{"compound": "InGaAs2(100) [zincblende (110)] covered by Na2PtO2(011)", "method": "r2SCAN+rVV10", "interface separation energy [J m⁻²]": 0.47, "minimum distance across the interface d_min [Å]": 2.22, "potential step due to the interface dipole [eV]": -1.77}
{"compound": "ordered W0.75Mo0.25S2", "space_group": "P-6m2", "method": "r2SCAN+rVV10", "atomic volume [A^3/atom]": 18.1}
{"compound": "BiGeTe3", "space_group": "R-3", "method": "r2SCAN+rVV10", "compression modulus [GPa]": 24}
{"compound": "Sr2Au4Ga3Si", "space_group": "P-4m2", "method": "DFT-r2SCAN", "D(E_F) [per eV per atom]": 0.38}
{"compound": "In2AgCuSe2Te2", "space_group": "P1", "system": "+2.25% shear strain between [010] and [100]", "method": "MACE-MPA-0 (machine-learned potential)", "lowest q = 0 optical phonon frequency ν_opt (minus sign if imaginary) [cm^-1]": 39.98}
{"compound": "C10H16B2Cl6P2", "space_group": "Cmc21", "method": "r2SCAN+rVV10", "electron effective mass m_n* (density of states) [m₀]": 6.8, "N_c at 300 K [per cm³]": 4.4e+20, "energy separation between the two lowest conduction bands [eV]": 0.00, "hole effective mass m_p* [m₀]": 8.6, "density of states effective mass of holes [m₀]": 7.7, "effective density of states in the valence band at 300 K [per cm³]": 5.3e+20}
{"compound": "Cu6SrP2", "space_group": "P4/mmm", "method": "DFT-r2SCAN", "rms vibrational amplitude of strontium along a single axis at T = 298 K [Å]": 0.103, "rms vibrational amplitude of copper along a single axis at T = 298 K [Å]": 0.115, "rms vibrational amplitude of phosphorus along a single axis at T = 298 K [Å]": 0.099}
{"compound": "ZnGa2O4(100) on FeGa3(001)", "method": "r2SCAN+rVV10 with HSE06 band edges", "VBO (ZnGa2O4 − FeGa3) [eV]": -3.26, "CBO (ZnGa2O4 − FeGa3) [eV]": 0.24}